| Formula | Space group | System | Method | Remark | Bulk modulus B0 [GPa] |
|---|---|---|---|---|---|
| Co1 S4 Zr2 | #8 | - | r²SCAN | - | 69 |
| F3 Ge1 | #225 | - | r²SCAN | - | 70 |
| As4 Ba3 Na4 | #71 | - | r2SCAN+rVV10 | - | 35 |
| cubic perovskite AgMgF3 | - | - | r²SCAN | - | 93 |
| Fe4 La1 O12 Sr3 | #229 | - | r2SCAN+U | - | 173 |
| Co1 Nb1 Te5 | #63 | - | r2SCAN+rVV10 | - | 42 |
| Ga3 O14 Sb1 Si2 Sr3 | #150 | - | r²SCAN | - | 111 |
| Mn1 Pt1 Ta1 Ti1 | #216 | - | HSE06 | doubtful: the cell is unstable against strain in DFT | 228 |
| Ba3 Ni1 O4 | #139 | - | PET-MAD-S 1.6 (machine-learned potential) | - | 90 |
| Co1 Cr1 Te1 | #63 | at p = 4 GPa | HSE06+D3(BJ) | - | 108 |
| Ag1 Cu2 Se1 Te1 | #11 | - | r²SCAN | - | 41 |
| As1 Zn1 Zr2 | #11 | - | r²SCAN | - | 130 |
| Al8 Ca3 Mg1 | #160 | - | r²SCAN | - | 62 |
| Co1 Fe3 Hf2 | #194 | - | r²SCAN | - | 155 |
| Bi2 Ir1 Mg1 O6 | #14 | - | r²SCAN | - | 106 |
| B2 S4 Sr1 | #66 | - | PET-OMAD-S+D3(BJ) (machine-learned potential) | - | 50 |
| Sm9Fe8Ge12O48 | C2 | - | r²SCAN | - | 140 |
| Cu1 K5 Sb2 | #166 | - | r2SCAN+rVV10 | - | 18 |
| Cr1 W1 Zr4 | #123 | - | PBEsol | - | 118 |
| Ag2 Mn3 | #139 | - | PBEsol | doubtful | 127 |
| F1 H2 Na3 | #164 | - | PBEsol | - | 31 |
| Ba3 Mo1 O9 Zr2 | #12 | - | r2SCAN+U | - | 166 |
| Sc4In5 | I4/mmm | - | r²SCAN | - | 67 |
| Ba1 Pd2 Sb1 | #59 | - | r2SCAN+rVV10 | - | 57 |